Calculated properties

BEEF-vdW predicts that the titanium nickel antimonide TiNiSb (space group No. 216) has a magnetic moment of 0.00 μB/atom.

GGA-PBEsol predicts that Zr30Ag5In12Ga intermetallic (space group No. 97) (remark: the magnetic order is undecided) has a magnetic moment of 0.17 μB/atom.

GGA-PBE predicts that EuRu4Sb12 (space group Im-3) has a magnetic moment of 0.38 μB/atom. In experiments on it, the saturation moment per atom is 0.365 μB (filled skutterudite, polycrystal, 2.1 K, saturated above 1 T).

r2SCAN+U predicts that CrMoO4 (space group I41md) has a magnetic moment of 0.67 μB/atom.

r2SCANh predicts that the silver bismuth oxide Ag4Bi2O5 (space group No. 52) has a magnetic moment of 0.00 μB/atom.

r²SCAN predicts that HfAs2O7 (space group No. 19) has a magnetic moment of 0.00 μB/atom.

r2SCAN+U+rVV10 gives the rubidium thallium titanium iodide Rb2TlTiI6 (space group No. 2) a magnetic moment of 0.00 μB/atom.

r²SCAN predicts that FeTi6S12 (space group C2/m) has a magnetic moment of 0.13 μB/atom.

r²SCAN predicts that the iron gallium germanide FeGa2Ge (space group No. 136) has a magnetic moment of 0.25 μB/atom.

r²SCAN gives the strontium beryllium oxide Sr3BeO4 (space group No. 167) a magnetic moment of 0.00 μB/atom.

r2SCAN+rVV10 gives the copper cadmium gallium sulfide CuCdGaS3 (space group No. 122) a magnetic moment of 0.00 μB/atom.

MS0 gives NiCo4 (space group I4/mmm) (on the lattice of NiCu4) a magnetic moment of 1.54 μB/atom.